First-principles data

crystal; space group; functional; remark; result
CeTlRbCl₆; P-31c; r2SCAN+rVV10; -; "cell volume 610.7 Å³; number of atoms in the cell 18"
AlInB₂SbP₃; Pmm2; DFT-PBEsol; -; "conventional cell volume (8 atoms) 145.2 Å³; volume per atom 18.15 Å³"
Ti2InN; R-3m; DFT-PBEsol; -; "cell volume V (hexagonal axes) 169.2 Å³; number of atoms in the cell 12; volume per atom 14.10 Å³"
CoGe₇; P-3m1; DFT-r2SCAN; -; unit cell volume (16 atoms) 314.2 Å³
SnMgP₂O₈; C2/m; DFT-r2SCAN; -; cell volume V (24 atoms) 273.3 Å³
GaInB₂P₄; P1; MACE-MPA-0+D3(BJ) (machine-learned potential); -; unit-cell volume (8 atoms) 128.6 Å³
Al₂Te₃; R-3m; DFT (LDA); -; "unit cell volume (hexagonal axes, 15 atoms) 390.8 Å³; volume per atom 26.05 Å³"
AlV3O6; R3; SOGGA; not the ground state; "unit cell volume (hexagonal axes) 284.6 Å³; number of formula units Z 3; volume per atom 9.485 Å³"